DFT results

TeS7 (P21/c), light: 450, lifetime: 1, gap: HSE06, bands: semilocal
functional: HSE06, with r2SCAN's spin-orbit correction
computed band gap in the cell: 2.54 eV